At the r²SCAN+U level, In<sub>2</sub>FeO<sub>4</sub> (#141) (T = 300 K) shows a lattice thermal conductivity (a) of 10 W/(m K), a lattice thermal conductivity (b) of 10 W/(m K) and a lattice thermal conductivity (c) of 11 W/(m K).

According to r²SCAN+rVV10, Ra2H2Te (I4/mmm) (at 300 K) has a lattice thermal conductivity (a) of 3.0 W/(m K), a lattice thermal conductivity (b) of 3.0 W/(m K) and a lattice thermal conductivity (c) of 1.8 W/(m K).

At the r²SCAN level, ordered MgSe<sub>0.5</sub>S<sub>0.5</sub> (#122) (T = 300 K) shows a lattice thermal conductivity (a) of 14 W/(m K), a lattice thermal conductivity (b) of 14 W/(m K) and a lattice thermal conductivity (c) of 14 W/(m K).

According to r²SCAN, GaScBa<sub>2</sub>O<sub>5</sub> (#74) (T = 300 K) has a lattice thermal conductivity of 3.2 W/(m K), an isotopically pure lattice thermal conductivity of 3.2 W/(m K), a lattice thermal conductivity in 100 nm grains of 2.4 W/(m K), a lattice thermal diffusivity of 1.4 mm²/s, an isochoric heat capacity of 2.25 MJ/(m³ K) and a heat capacity weighted anharmonic linewidth percent of frequency of 3.3.

According to r²SCAN, GeSi2As4 (I-42m) (at 600 K) has a lattice thermal conductivity of 7.1 W/(m K), an isotopically pure lattice thermal conductivity of 7.2 W/(m K), a lattice thermal conductivity in 100 nm grains of 4.5 W/(m K), a lattice thermal diffusivity of 4.0 mm²/s, an isochoric heat capacity of 1.80 MJ/(m³ K) and a heat capacity weighted anharmonic linewidth percent of frequency of 1.2.

At the r²SCAN level, TiRhMnS<sub>4</sub> (#8) (T = 300 K) (remark: metallic, and in good metals electrons carry most of the heat; the lattice part leaves out scattering by electrons, so may be too high) shows a lattice thermal conductivity of 2.2 W/(m K), an isotopically pure lattice thermal conductivity of 2.2 W/(m K), a lattice thermal conductivity in 100 nm grains of 1.8 W/(m K), a lattice thermal diffusivity of 1.0 mm²/s, an isochoric heat capacity of 2.18 MJ/(m³ K) and a heat capacity weighted anharmonic linewidth percent of frequency of 3.7.

According to r²SCAN+rVV10, MnZrSe3 (P21/m) (at 300 K) has a lattice thermal conductivity of 1.8 W/(m K), an isotopically pure lattice thermal conductivity of 1.8 W/(m K), a lattice thermal conductivity in 100 nm grains of 1.4 W/(m K), a lattice thermal diffusivity of 1.0 mm²/s, an isochoric heat capacity of 1.70 MJ/(m³ K) and a heat capacity weighted anharmonic linewidth percent of frequency of 2.9.

At the r²SCAN+rVV10 level, AgY<sub>5</sub>Se<sub>8</sub> (#216) (T = 300 K) shows a lattice thermal conductivity of 1.7 W/(m K), an isotopically pure lattice thermal conductivity of 1.7 W/(m K), a lattice thermal conductivity in 100 nm grains of 1.1 W/(m K), a lattice thermal diffusivity of 1.2 mm²/s, an isochoric heat capacity of 1.37 MJ/(m³ K) and a heat capacity weighted anharmonic linewidth percent of frequency of 2.3.

At the r²SCAN+rVV10 level, In<sub>2</sub>S<sub>5</sub> (#9) (T = 300 K) shows a lattice thermal conductivity (a) of 1.1 W/(m K), a lattice thermal conductivity (b) of 0.50 W/(m K) and a lattice thermal conductivity (c) of 0.73 W/(m K).

According to r²SCAN, Cu2ScGaO4 (P-3m1) (at 600 K) has a lattice thermal conductivity of 7.5 W/(m K), an isotopically pure lattice thermal conductivity of 7.6 W/(m K), a lattice thermal conductivity in 100 nm grains of 5.5 W/(m K), a lattice thermal diffusivity of 2.3 mm²/s, an isochoric heat capacity of 3.27 MJ/(m³ K) and a heat capacity weighted anharmonic linewidth percent of frequency of 5.1.

At the r²SCAN level, Cu2MgO4 (R3m) (at 600 K) shows a lattice thermal conductivity of 5.8 W/(m K), an isotopically pure lattice thermal conductivity of 5.9 W/(m K), a lattice thermal conductivity in 100 nm grains of 4.3 W/(m K), a lattice thermal diffusivity of 1.5 mm²/s, an isochoric heat capacity of 3.83 MJ/(m³ K) and a heat capacity weighted anharmonic linewidth percent of frequency of 3.2.

According to r²SCAN, Ca3SeS2 (P-3m1) (at 600 K) has a lattice thermal conductivity of 4.7 W/(m K), an isotopically pure lattice thermal conductivity of 4.8 W/(m K), a lattice thermal conductivity in 100 nm grains of 3.7 W/(m K), a lattice thermal diffusivity of 2.8 mm²/s, an isochoric heat capacity of 1.69 MJ/(m³ K) and a heat capacity weighted anharmonic linewidth percent of frequency of 2.1.

According to r²SCAN, Ce3AgGeS7 (P6_3) (at T = 600 K) has a lattice thermal conductivity (a) of 0.79 W/(m K), a lattice thermal conductivity (b) of 0.79 W/(m K) and a lattice thermal conductivity (c) of 1.4 W/(m K).

At the r²SCAN+U level, Sr2Mn(BO3)2 (C2/m) (at 600 K) shows a lattice thermal conductivity of 1.7 W/(m K), an isotopically pure lattice thermal conductivity of 1.7 W/(m K), a lattice thermal conductivity in 100 nm grains of 1.6 W/(m K), a lattice thermal diffusivity of 0.55 mm²/s, an isochoric heat capacity of 3.06 MJ/(m³ K) and a heat capacity weighted anharmonic linewidth percent of frequency of 6.0.

At the r²SCAN+rVV10 level, GeP (#160) (T = 600 K) shows a lattice thermal conductivity of 22 W/(m K), an isotopically pure lattice thermal conductivity of 24 W/(m K), a lattice thermal conductivity in 100 nm grains of 11 W/(m K), a lattice thermal diffusivity of 12 mm²/s, an isochoric heat capacity of 1.83 MJ/(m³ K) and a heat capacity weighted anharmonic linewidth percent of frequency of 0.79.

According to r²SCAN+rVV10, Ca2ZnBiAs (P21/m) (at 300 K) has a lattice thermal conductivity of 1.6 W/(m K), an isotopically pure lattice thermal conductivity of 1.6 W/(m K), a lattice thermal conductivity in 100 nm grains of 1.1 W/(m K), a lattice thermal diffusivity of 1.1 mm²/s, an isochoric heat capacity of 1.42 MJ/(m³ K) and a heat capacity weighted anharmonic linewidth percent of frequency of 2.5.

At the r²SCAN level, WZnMg<sub>2</sub>N<sub>4</sub> (#121) (T = 600 K) shows a lattice thermal conductivity of 17 W/(m K), an isotopically pure lattice thermal conductivity of 17 W/(m K), a lattice thermal conductivity in 100 nm grains of 9.3 W/(m K), a lattice thermal diffusivity of 5.8 mm²/s, an isochoric heat capacity of 2.98 MJ/(m³ K) and a heat capacity weighted anharmonic linewidth percent of frequency of 2.5.

According to r²SCAN+U, Mo<sub>3</sub>Ba<sub>2</sub>O<sub>10</sub> (#12) (T = 300 K) has a lattice thermal conductivity of 1.4 W/(m K), an isotopically pure lattice thermal conductivity of 1.5 W/(m K), a lattice thermal conductivity in 100 nm grains of 1.3 W/(m K), a lattice thermal diffusivity of 0.61 mm²/s, an isochoric heat capacity of 2.36 MJ/(m³ K) and a heat capacity weighted anharmonic linewidth percent of frequency of 4.5.

At the r²SCAN level, BaVO<sub>6</sub>As (#14) (T = 600 K) shows a lattice thermal conductivity (a) of 0.78 W/(m K), a lattice thermal conductivity (b) of 1.2 W/(m K) and a lattice thermal conductivity (c) of 1.3 W/(m K).

At the r²SCAN level, AuCuY<sub>2</sub>O<sub>4</sub> (#187) (T = 600 K) shows a lattice thermal conductivity of 4.7 W/(m K), an isotopically pure lattice thermal conductivity of 4.7 W/(m K), a lattice thermal conductivity in 100 nm grains of 3.4 W/(m K), a lattice thermal diffusivity of 1.9 mm²/s, an isochoric heat capacity of 2.46 MJ/(m³ K) and a heat capacity weighted anharmonic linewidth percent of frequency of 4.7.

According to r²SCAN+rVV10, GaHgSbTe (#160) (T = 300 K) has a lattice thermal conductivity of 1.9 W/(m K), an isotopically pure lattice thermal conductivity of 1.9 W/(m K), a lattice thermal conductivity in 100 nm grains of 1.5 W/(m K), a lattice thermal diffusivity of 1.4 mm²/s, an isochoric heat capacity of 1.28 MJ/(m³ K) and a heat capacity weighted anharmonic linewidth percent of frequency of 4.5.

At the r²SCAN level, SnHgCu<sub>2</sub>TeS<sub>3</sub> (#8) (T = 300 K) shows a lattice thermal conductivity (a) of 1.5 W/(m K), a lattice thermal conductivity (b) of 1.7 W/(m K) and a lattice thermal conductivity (c) of 1.3 W/(m K).

According to r²SCAN+U, CoMnSeO6 (C2/c) (at 300 K) has a lattice thermal conductivity (a) of 22 W/(m K), a lattice thermal conductivity (b) of 24 W/(m K) and a lattice thermal conductivity (c) of 11 W/(m K).

According to r²SCAN, NiDySb (#216) (T = 300 K) has a lattice thermal conductivity of 9.3 W/(m K), an isotopically pure lattice thermal conductivity of 9.5 W/(m K), a lattice thermal conductivity in 100 nm grains of 6.4 W/(m K), a lattice thermal diffusivity of 4.9 mm²/s, an isochoric heat capacity of 1.90 MJ/(m³ K) and a heat capacity weighted anharmonic linewidth percent of frequency of 1.0.